DFT (r2SCAN) run on cubic BeThF6 in Fm-3m finished: magnetization M = 0.00 μB per atom
LDA (VWN) run on cubic ScNiSb in F-43m, lattice fixed to that of ScPdSb finished: magnetization M = 0.00 μB per atom
DFT (r2SCAN) run on rock-salt NaH finished: magnetization M = 0.00 μB per atom
r2SCAN+rVV10 run on rhombohedral YOCl finished: magnetization M = 0.00 μB per atom
r2SCAN+rVV10 run on rhombohedral Ba5SrC12O12N12 in R-3 finished: magnetization M = 0.00 μB per atom
DFT (r2SCAN) run on hexagonal Y2ReRu3 in P6_3/mmc finished: magnetization M = 0.00 μB per atom
DFT (r2SCAN) run on rhombohedral Li2PtF in R-3m finished: magnetization M = 0.00 μB per atom
DFT (r2SCAN) run on ZrHg3SnTe in P4/nmm finished: magnetization M = 0.00 μB per atom
DFT (r2SCAN) run on trigonal MoNiP8 in P-31c finished: magnetization M = 0.00 μB per atom
r2SCAN+U+rVV10 run on orthorhombic CoWI5 in Cmme finished: magnetization M = 0.00 μB per atom
r2SCAN+rVV10 run on tetragonal V4Ni5Sb5 in I-4 (remark: the magnetic order is undecided) finished: magnetization M = 0.00 μB per atom
r2SCAN+rVV10 run on LaCuS2 in P21/c finished: magnetization M = 0.00 μB per atom
r2SCAN+rVV10 run on hexagonal LiYbAs in P-62m finished: magnetization M = 0.00 μB per atom
r2SCAN+rVV10 run on trigonal CaAlSiH in P3m1 finished: magnetization M = 0.00 μB per atom
DFT-PBE run on monoclinic Li2NiMnO4 in P2/c finished: magnetization M = 0.00 μB per atom
DFT (r2SCAN) run on orthorhombic ZrTi2O6 in Pbcn finished: magnetization M = 0.00 μB per atom